According to r2SCAN meta-GGA, TaPdPt3 [C2/c] has a quadrupole coupling size (Pd) of 120 MHz and a highest NQR line (Pd) of 32.2 MHz.
At the r2SCAN meta-GGA level, MnPt5Ga [P4/mmm] shows a quadrupole coupling size (Ga) of 4.44 MHz and a highest NQR line (Ga) of 2.22 MHz.
At the r2SCAN meta-GGA level, HfZrTi$_2$N$_4$ [P2/m] shows a quadrupole coupling size (Zr) of 1.84 MHz and a highest NQR line (Zr) of 0.495 MHz.
According to r2SCAN meta-GGA, ZrTiSn [I4/mmm] has a quadrupole coupling size (Ti) of 5.72 MHz, a highest NQR line (Ti) of 1.21 MHz, a field gradient Vzz (Sn) of -1.40 ×10²¹ V/m² and a field gradient's asymmetry (Sn) of 0.00.
According to r2SCAN meta-GGA, HfGe(BO$_3$)$_2$ [R$\bar{3}$] has a quadrupole coupling size (Hf) of 564 MHz, a highest NQR line (Hf) of 121 MHz, a field gradient Vzz (B) of 2.71 ×10²¹ V/m², a field gradient's asymmetry (B) of 0.00, a quadrupole coupling size (B) of 2.66 MHz and a highest NQR line (B) of 1.33 MHz.
According to r2SCAN meta-GGA, Sr$_2$Mn$_3$As$_2$O$_2$ [I4/mmm] has a quadrupole coupling size (As) of 2.95 MHz, a highest NQR line (As) of 1.48 MHz, a field gradient Vzz (O) of 4.51 ×10²¹ V/m², a field gradient's asymmetry (O) of 0.66, a quadrupole coupling size (O) of 2.79 MHz and a highest NQR line (O) of 0.782 MHz.
According to r2SCAN meta-GGA, BaAuZnSn$_2$ [I$\bar{4}$m2] has a quadrupole coupling size (Zn) of 8.33 MHz, a highest NQR line (Zn) of 2.50 MHz, a field gradient Vzz (Sn) of 8.30 ×10²¹ V/m² and a field gradient's asymmetry (Sn) of 0.34.
According to r2SCAN meta-GGA, BaZn$_2$F$_6$ [C2/m] has a quadrupole coupling size (Zn) of 11.7 MHz and a highest NQR line (Zn) of 3.24 MHz.